DFT results

GaN channel with an a-Hf₀.₈Sc₀.₂O₁.₃₈N₀.₃₅ dielectric by r2SCAN with hybrid band edges (remark: a learned potential made the glass) -> VBO (barrier for holes) 0.328 eV
Er (101̄1) contact to KHgF₃ (110) by r2SCAN+rVV10 with HSE06 band edges (remark: this method failed a lab check: a barrier's change between two metals on one substrate; 4f levels left out) -> φBp 1.93 eV
crystalline WAlN₂ electrode on a-ZrO₂, with 7 O/nm² at the interface by r2SCAN with HSE06 band edges (remark: a learned potential made the glass; doubtful) -> φBp 3.458 eV
Ta3Nb on amorphous Al2O3 by r2SCAN with HSE06 band edges (remark: a learned potential made the glass; doubtful) -> φBp 4.473 eV
largely disordered BeIr on amorphous Al2O3 with 7 O/nm² between them by r2SCAN with HSE06 band edges (remark: a learned potential made the glass; doubtful) -> φBp 3.566 eV